Computed values

r²SCAN+U predicts that Mo2O7Tm2 [Cmc21] has a V/N of 12.6 Å3/atom.